formula; functional; remark; valence band discontinuity (barrier for holes) [eV]
amorphous Si0.6P0.4O2.2 on GaN; r2SCAN with hybrid band edges; a learned potential made the glass; 2.465